{"compound": "LuScH2Cl2", "space_group": "R3m", "method": "r²SCAN+rVV10", "calculated energy band gap [eV]": 0.00}
{"compound": "NiIrH₆", "space_group": "P-1, triclinic", "method": "r²SCAN", "magnetization M [μB/atom]": 0.01}
{"compound": "In2GaAlP4", "space_group": "I-4", "method": "r²SCAN", "clamped-ion permittivity ε∞ computed with the r2SCAN functional": 8.96}
{"compound": "rock-salt CoO", "space_group": "Fm-3m", "system": "transition: Néel", "expt.": "Néel temperature = 289 K (approximate)", "method": "PBE+U linear response, Monte Carlo", "antiferromagnetic ordering temperature T_N from linear-response exchange parameters [K]": 251}